At the HSE06 level, Ag3Cd2PO6 [C2/m, monoclinic] shows a cell volume (24 atoms) of 321.5 Å³. At the GFN1-xTB (tight binding) level, B4NP2As [Amm2, orthorhombic] shows a cell volume of 172.2 Å³ and a number of atoms in the cell of 16. According to PET-OMAD-S (machine-learned potential), YAu8Al2 [C2/m] has a cell volume of 387.5 Å³ and a number of formula units Z of 2. At the PBEsol level, zinc telluride [P6_422, hexagonal] shows a cell volume of 150.9 Å³ and a number of atoms in the cell of 6. At the PBEsol level, Mg2Sc6BO [Fm-3m, cubic] shows a cell volume of 768.2 Å³ and a number of formula units Z of 4. At the PET-OMat-S (machine-learned potential) level, BaLaFe2O6 (barium lanthanum iron oxide) [R32, rhombohedral] shows a cell volume (hexagonal axes, Z = 3) of 379.7 Å³. According to PBEsol+SOC, Mg3CdTe4 (magnesium cadmium telluride) [Pm-3m, cubic] has a cell volume of 209.5 Å³ and a number of formula units Z of 1. At the r²SCAN level, Cs2CaPb2Te4 (cesium calcium lead telluride) [C2/m, monoclinic] shows a cell volume (18 atoms) of 754.8 Å³ and a volume per atom of 41.93 Å³. At the PBEsol level, RuCo2NiSi8 (ruthenium cobalt nickel silicide) [Cmmm, orthorhombic] shows a cell volume of 315.8 Å³, a number of formula units Z of 2 and a volume per atom of 13.16 Å³. According to PET-MAD-S 1.6+D3(BJ) (machine-learned potential), monoclinic gallium sesquisulfide [Cc, monoclinic] has a cell volume (Z = 4) of 427.3 Å³ and a volume per atom of 21.36 Å³. At the r²SCAN level, CaY2ZrO6 (calcium yttrium zirconium oxide) [P2_1, monoclinic] shows a cell volume (Z = 2) of 269.4 Å³ and a volume per atom of 13.47 Å³. At the r²SCAN level, Th2NiB10 (thorium nickel boride) [Pbam, orthorhombic] shows a cell volume of 263.9 Å³, a number of formula units Z of 2 and a volume per atom of 10.15 Å³. At the PBEsol level, CoPd5Si3 (cobalt palladium silicide) [I-4m2, tetragonal] shows a cell volume (18 atoms) of 260.4 Å³ and a volume per atom of 14.47 Å³. According to r²SCAN, Sc4YAl3N8 (scandium yttrium aluminum nitride) [R3m, rhombohedral] has a cell volume (hexagonal axes, Z = 3) of 508.9 Å³ and a volume per atom of 10.60 Å³. At the r²SCAN+rVV10 level, manganese chloride [C2/m, monoclinic] shows a cell volume (6 atoms) of 135.0 Å³ and a volume per atom of 22.51 Å³. At the PBEsol level, ScInAl2N4 (scandium indium aluminum nitride) [Cmmm, orthorhombic] shows a cell volume of 165.4 Å³ and a number of atoms in the cell of 16.